HSE06 + SOC gives electrons in LaAuSb2 [P4/nmm] a thermopower S with 1e+21 carriers/cm³ at room temperature of -2 μV/K.